Simulation summary

Task: estimate the r²SCAN+rVV10 result for AgTaSb2S6 (Pmc2_1, No. 26).
Answer: unit cell volume 461.4 Å³ and number of formula units Z 2

Q: What does vdW-DF-cx give for PbGe (lead germanide) (F-43m, No. 216)?
A: The unit cell volume (Z = 4) is 262.2 Å³ and the volume per atom is 32.77 Å³.

Task: estimate the PBEsol result for Ba2Cu2Cd2Te5 (barium copper cadmium telluride) (P1, No. 1).
Answer: unit cell volume 667.5 Å³ and number of atoms in the cell 22

Q: What does r2SCAN give for FeB-type MnB (Pnma)?
A: The unit cell volume (Z = 4) is 66.72 Å³.